First-principles data

Compound  Space group  Theory  AFQMC atomization energy per atom [eV/atom]  Proportion of the cohesion energy arising from correlation effects [%]  observed
Rb₂TeSe₄  C2/m, No. 12  AFQMC on cohesion (with the RPA's size correction)  2.772  58  -
Mg₃HgO₄  Pmn2₁, No. 31  AFQMC on cohesion (with the RPA's size correction)  4.29  37  -
A-type yttria  -  AFQMC on cohesion (with the RPA's size correction)  7.22  29  Y2O3 (Ia-3): cohesive energy 7.257 eV per atom (heats of formation)
HgZnSe2  R3m  AFQMC on cohesion (with the RPA's size correction)  2.33  49.2  -